| Compound | Theory | Mean electronic permittivity | Mean static permittivity | Mean polar phonon [meV] | Mean phonon [meV] |
|---|---|---|---|---|---|
| chalcopyrite MgGeP<sub>2</sub> | r2SCAN | 8.40 | 10.6 | 49 | 31 |